Q: What does r²SCAN+rVV10 give for monoclinic C₂N₂Se₂Sr (C2/c)?
A: The modulus of rigidity is 16 GPa and the Young's modulus is 40 GPa.

Task: estimate the r²SCAN+rVV10 result for hexagonal BiCdTe₃Tl (P6₃mc).
Answer: modulus of rigidity 12 GPa and Young's modulus 33 GPa

Q: What does r2SCAN meta-GGA give for orthorhombic C₂Mo₂V (Pnma)?
A: The modulus of rigidity is 156 GPa and the Young's modulus is 395 GPa.

Q: What does r²SCAN+rVV10 give for orthorhombic RuSe₃Th (Pnma)?
A: The modulus of rigidity is 46 GPa and the Young's modulus is 121 GPa.